Simulation summary

MnUNSe (P4/nmm); r²SCAN+rVV10; largest local moment: 3.66 μ_B
Lu2Cr4Al3C3 (C2/m); DFT (r2SCAN); largest local moment: 1.25 μ_B; spontaneous magnetization: 0.00 T; Fermi-level spin polarization magnitude: 0.0 %; magnetic energy difference ΔE = E_other − E_FM (lowest-energy other order): -5 meV per magnetic atom
Fe5Al8 (I-43m); DFT (r2SCAN); largest local moment: 2.39 μ_B; spontaneous magnetization: 0.00 T; Fermi-level spin polarization magnitude: 0.0 %; magnetic energy difference ΔE = E_other − E_FM (lowest-energy other order): -31 meV per magnetic atom
CrF2 (P2_1/c); DFT (r2SCAN); largest local moment: 3.10 μ_B; spontaneous magnetization: 1.19 T; magnetic energy difference ΔE = E_other − E_FM (lowest-energy other order): 2 meV per magnetic atom [measured: ordered moment = 3.96 μB (for Cr, 4.2 K)]